Task: estimate the r²SCAN result for Fe₂Y₃ (P4/mbm).
Answer: conventional cell volume (Z = 2) 239.7 Å³

Task: estimate the r²SCAN result for AgGdGe₂₈Te₆Se₂₄ (Pm).
Answer: conventional cell volume (Z = 1) 1520 Å³

Q: What does MACE-MPA-0 (machine-learned potential) give for NaCdPS4 (I-4)?
A: The conventional cell volume is 377.2 Å³ and the number of formula units Z is 2.

Task: estimate the GGA-PBEsol result for SnGeHf₂O₈ (Imm2).
Answer: conventional cell volume 280.3 Å³ and number of formula units Z 2

Task: estimate the GGA-PBEsol result for Zn₂SrO₃ (Immm).
Answer: conventional cell volume (Z = 2) 146.2 Å³ and volume per atom 12.19 Å³

Q: What does GGA-PBEsol give for CuYTe₂ (P3m1)?
A: The conventional cell volume (4 atoms) is 107.9 Å³.

Task: estimate the HSE result for Zr2N2Se (C2/m).
Answer: conventional cell volume (10 atoms) 151.7 Å³

Q: What does GGA-PBEsol give for AlAuTe₂ (Cm)?
A: The conventional cell volume (8 atoms) is 241.3 Å³ and the volume per atom is 30.16 Å³.

Q: What does r²SCAN give for Li2SrSiSe4 (I-42m)?
A: The conventional cell volume (16 atoms) is 379.5 Å³ and the volume per atom is 23.72 Å³.

Task: estimate the PET-MAD-S 1.6+D3(BJ) (machine-learned potential) result for Bi₂Se₃ (P3̄m1).
Answer: conventional cell volume (Z = 1) 146.5 Å³

Task: estimate the PET-OMat-S (machine-learned potential) result for Ta4SiCN2 (Pmm2).
Answer: conventional cell volume 100.5 Å³, number of formula units Z 1 and volume per atom 12.56 Å³

Q: What does SevenNet-0 (machine-learned potential) give for LiAg2O6 (P321) (remark: doubtful: it relaxed to a cell whose proportions differ from the given one's by over 8%)?
A: The conventional cell volume (9 atoms) is 94.94 Å³.

Q: What does MACE-MPA-0 (machine-learned potential) give for Ga2PSb (R-3m)?
A: The conventional cell volume (hexagonal axes, 12 atoms) is 244.1 Å³.

Q: What does GGA-PBEsol give for Sc₂MgSe₂Te₂ (C2)?
A: The conventional cell volume (14 atoms) is 446.3 Å³.

Q: What does r²SCAN give for Zr₃Mg (Pm3̄m)?
A: The conventional cell volume (4 atoms) is 89.81 Å³.

Q: What does GGA-PBEsol give for YNa₂SbO₄ (P2/m)?
A: The conventional cell volume is 111.2 Å³ and the number of atoms in the cell is 8.